Simulation summary

[mTASK] AsCu5Sn [P4/mmm, tetragonal]: mean density of states in a window of roughly ±0.4 eV centred on EF = 0.242 states/eV per atom
[r2SCAN+SOC] HfN6Nb3Ti2 [P3m1, trigonal], on the lattice of HfNb3V2N6: mean density of states in a window of roughly ±0.4 eV centred on EF = 0.326 states/eV per atom
[HSE06] Cu3NiTi12 [I4/mmm, tetragonal], +2% uniaxial strain along [110], other dimensions held: mean density of states in a window of roughly ±0.4 eV centred on EF = 0.723 states/eV per atom, strain energy Es = 3.702 meV atom⁻¹, applied uniaxial stress (σ > 0 for tension) = 3.753 GPa
[HSE06] As2Sb2TiZr3 [P-6m2, hexagonal]: mean density of states in a window of roughly ±0.4 eV centred on EF = 0.282 states/eV per atom